Computed values

Crystal	Space group	Functional	Remark	Total magnetic moment per formula unit [μB]
V2Fe2O3F9	P1	PBE+U	another spin order may be lower	1.01
TiSi2	I4/mmm	DFT (r2SCAN)	-	0.00